Simulation summary

4H-tin disulfide, sulfur-site nitrogen (N_S), 2b position, fractional coordinates 1/3, 2/3, 0.38 by r2SCAN+rVV10 with HSE06 band edges -> charge-state transition level (3+/+) referenced to the VBM 0.79 eV, charge-state transition level (3+/+) under the CBM 1.37 eV, charge-state transition level (+/0) referenced to the VBM 0.96 eV, charge-state transition level (+/0) under the CBM 1.19 eV, charge-state transition level (0/-) referenced to the VBM 1.37 eV, charge-state transition level (0/-) under the CBM 0.78 eV
Na4ThNp3S8 (space group R-3m) by DFT-r2SCAN -> site-resolved magnetic moment (Th) 0.14 Bohr magnetons, site-resolved magnetic moment (Np) 3.73 Bohr magnetons
Ba2SiO2S2 (space group P21/m) by DFT-PBEsol -> hole effective mass m_h* harmonically averaged over directions 1.203 m_e
BaYAuSe3 (space group Cmcm) by r2SCAN+rVV10 -> conduction-band density-of-states effective mass 1.1 m_e, effective density of states for electrons at T = 300 K 3e+19 cm^-3, energy separation to the next conduction band 0.05 eV, effective mass of a hole (m*_h) 0.60 m_e, valence band DOS mass 0.69 m_e, effective density of states in the valence band at 300 K 1.4e+19 cm^-3